formula & symmetry & theory & calculated band gap [eV] \\
\hline
In$_2$SrS$_4$ & Fddd & r2SCAN meta-GGA & 2.67 \\